According to r2SCAN and r2SCAN+rVV10, orthorhombic F₂OPt (No. 29) (remark: signs depend on the cell's orientation) has a r13^el of 2.47 pm/V, a r51^el of 2.51 pm/V, a r23^el of -1.42 pm/V, a r33^el of 0.56 pm/V and a r42^el of -0.87 pm/V.
At the r2SCAN+rVV10 level, rhombohedral Se₈Sn₄Sr (No. 166) (remark: without LO-TO splitting) shows a highest optical phonon frequency at Γ of 230 1/cm.
According to r2SCAN+rVV10 shifted to the HSE06 gap, monoclinic ClIPtTe (No. 11) has a n(589 nm) at 6° from the a axis of 4.76, a refractive index n_b at 589 nm of 5.24 and a refractive index approximately perpendicular to (001) at a wavelength of 589 nm of 5.34.
At the r2SCAN+U level, orthorhombic CrO₈VY₂ (No. 22) shows a T_Curie of 4.9 K, a mean-field critical temperature of 6.3 K, a paramagnetic Curie temperature θ_p of 6.3 K, a total magnon bandwidth W_mag of 5.6 meV, a spin-wave stiffness constant D of 19 meV Å² and a micromagnetic exchange stiffness of 0.05 pJ/m.